Crystal  Symmetry  Case  Theory  Remark  Result  experiment
lanthanum aluminum germanide La₃Al₂Ge₄  C2/m  -  r2SCAN  -  main component Vzz of the EFG tensor at Al 1.30 ×10²¹ V/m²; EFG asymmetry parameter η at the Al site 0.95; Al quadrupolar coupling constant CQ (absolute value) 4.61 MHz; highest ν_NQR(Al) 1.23 MHz  -
La3TbO6  R-3  -  HSE06 with independent particles, at long wavelengths  -  Δn(ω→0) (IPA on HSE06 bands) 0.007; long-wavelength refractive index (HSE06-IPA) 1.90  -
Zr₂Sn₂S₇Se  Pm  Zrᵢ (q = 0) defect, 24-atom cell, from the pure elements  LDA  doubtful: it includes the strain energy of another functional's geometry  formation energy -4.05 eV  -
CaAg2GaF8  P2/m  -  r2SCAN  -  electron density-of-states effective mass 9.8 m0; conduction-band effective DOS at 300 K 7.7e+20 per cm³; splitting between the lowest CB and the next like-spin CB 2.90 eV; energy offset to the CBM of the other spin channel 2.79 eV; effective hole mass 24 m0; density of states effective mass of holes 17 m0  -
gallium aluminum nitride GaAl₂N₃  Cc  -  r2SCAN  -  nearest-neighbour bond length d(Al–N) 1.88 Å; nearest-neighbour bond length d(Ga–N) 1.95 Å  -
cesium silver indium bromide CsAg₂InBr₆  R3  -  r2SCAN+rVV10  -  average electron effective mass 0.35 m0  -
titanium cobalt silicide TiCo₂Si₆  P3̄m1  -3% biaxial strain in the (11-20) plane, other dimensions held  PET-OMat-S (machine-learned potential)  -  strain energy Es 26.93 meV per atom; average in-plane stress (tensile positive) -10.88 GPa  -
BaAu₂GeSeS₃  P1  free carriers (electrons)  r2SCAN + SOC  The undoped crystal's own electrons and holes change the coefficient by 10 μV/K or more up to 10¹⁸ per cm³ at 900 K, and the second set's often at heavier doping and lower temperature too. Those values hang on the gap, and on giving electrons and holes the same relaxation time. r2SCAN usually makes a gap too narrow. HSE06 gives these bands a gap of 1.44 eV  maximum S²σ/τ at 300 K 4.6 ×10¹⁰ W/(m K² s); maximum S²σ/τ at 600 K 14 ×10¹⁰ W/(m K² s); maximum S²σ/τ at 900 K 25 ×10¹⁰ W/(m K² s)  -
magnesium manganese telluride Mg₃MnTe₄  P3̄m1  temperature: 300, grain: 50  Boltzmann equation in r2SCAN  without scattering by spins  mean κ_lat at T = 300 K obtained by solving the phonon Boltzmann equation with r2SCAN force constants 1.60 W/(m K); lowest directional κL at 300 K (r2SCAN, phonon BTE) 1.40 W/(m K); max-to-min anisotropy ratio of the phonon thermal conductivity at 300 K from r²SCAN BTE calculations 1.42; mean phonon thermal conductivity κph at 300 K and 50 nm grain size calculated with the r2SCAN functional 1.2 W/(m K)  -
Mg₂HgBN₃  I4/mmm  -  LDA  -  N(E) within ~0.4 eV of EF 0.164 states/eV per atom  -
C₂₄H₂₈O₁₁S₂  C2  -  HSE06  -  computed minimum direct energy gap 5.24 eV; computed band gap in the presence of spin-orbit coupling 5.12 eV  -
CuNi₂(PO₄)₂  P1̄  -  r2SCAN+U  -  G 49.3 GPa; elastic modulus (E) 128 GPa; Poisson's ratio ν 0.30; mass density 4.33 g cm⁻³; bulk modulus 102 GPa; universal anisotropy factor AU 0.79  -
intermetallic Pt₃RhCu₂Al₆  I4mm  +2% biaxial strain in the (001) plane  optB88-vdW  doubtful  strain energy Es 5.397 meV per atom  -
cesium copper americium chloride Cs₂CuAmCl₆  Fm3̄m  -  r2SCAN+rVV10  -  optical absorption per unit volume of a small spherical particle in water between 400 and 700 nm 0.18 μm²/μm³; optical absorption per unit volume of a small spherical particle in water between 700 and 1350 nm 0.92 μm²/μm³  -
corundum-type Mg₄Ta₂O₉  -  -  r2SCAN with HSE06 band edges  only lower bounds  p-type doping limit above the VBM 1.68 eV; EC − EF at the n-type dopability limit 0.47 eV  -
Sc5HfRu6  Immm  -  r2SCAN  -  C44 50.2 GPa; C55 96.9 GPa; C66 50.2 GPa  -
magnesium tin sulfide Mg₂SnS₄  I4̄2d  -  r2SCAN+rVV10  -  net magnetization 0.00 μB per atom  -
intermetallic BaPt₂Zn₂  I4/mmm  +3.38% shear strain between [100] and [001]  PET-OMAD-S (machine-learned potential)  -  lowest zone-centre optic mode frequency (negative when imaginary) 64.55 cm^-1  -
Pb₈S₃SeTe₄  R3̄m  -  rev-vdW-DF2  -  average volume per atom 32.0 A^3/atom  -
BaCo4Sb2O12  I4/m  -  r2SCAN+U  -  average volume per atom 11.2 A^3/atom  -
Cu3AsS4  I-42m  (001) surface, ending in half a plane of Cu over 2 S  r2SCAN  -  surface energy per unit area 0.50 J m⁻²  -
InAl2Sb3  Cc  -  r2SCAN+rVV10 and r2SCAN  signs depend on the cell's orientation  e31 0.04 C/m²; e32 0.06 C/m²; e33 -0.10 C/m²; e35 -0.01 C/m²  -
Mg₂Zn₂S₃Te  R3m  -  PBEsol  -  average volume per atom 23.0 A^3/atom  -
intermetallic Fe₃CoPd₄  P4/mmm  -  N12  -  net magnetization 1.45 μB per atom  -
cesium gallium chromium fluoride Cs₂GaCrF₆  Fm3̄m  -  r2SCAN+U  -  computed band gap 4.04 eV  -
scandium gallium carbide Sc₃GaC  Pm3̄m  -  r2SCAN  -  scandium 3d occupation number per atom 1.7; occupied Sc 3d band center relative to the Fermi level -1.89 eV; gallium 4s occupation number per atom 1.3; occupied Ga 4s band center relative to the Fermi level -6.01 eV; gallium 4p occupation number per atom 2.9; occupied Ga 4p band center relative to the Fermi level -1.35 eV  -
two-layer Ta₃TeI₇ slab  -  -  r2SCAN+rVV10  -  work of separation 0.26 J m⁻²; shear stiffness Ks 12.8 GPa/nm; z_min(upper-layer nuclei) − z_max(lower-layer nuclei) 3.114 Å  -
NH₄InBr₃  P1̄  -  r2SCAN+rVV10  -  computed band gap 2.03 eV  -
C₆H₁₂MnN₈O₄  P1̄  -  r2SCAN+rVV10  -  nitrogen 2p occupation number per atom 3.0; occupied N 2p band centre relative to the VBM -5.98 eV; hydrogen 1s occupation number per atom 0.5; occupied H 1s band centre relative to the VBM -7.09 eV  -
defect chalcopyrite ZnGa₂Se₄  -  -  r2SCAN  -  static εr 9.8  -
B1 KBr  -  -  RPBE  -  bulk modulus K 11 GPa  bulk modulus = 15.02 GPa (cubic)
zirconium titanium platinum silicide ZrTiPt₂Si₄  C2/m  2 + 2 superlattice  HSEsol  -  average volume per atom 15.5 A^3/atom  -